With DFT (r2SCAN), we obtain for cubic CuInPdSc (F-43m, No. 216) a C_abs/V of a small sphere in water (400–700 nm) of 23 μm²/μm³ and a C_abs/V of a small sphere in water (700–1350 nm) of 5.4 μm²/μm³. Calculations on rhombohedral Ag7Mg2Sr3 (R-3m, No. 166) with DFT (r2SCAN) yield a C_abs/V of a small sphere in water (400–700 nm) of 46 μm²/μm³ and a C_abs/V of a small sphere in water (700–1350 nm) of 2.5 μm²/μm³.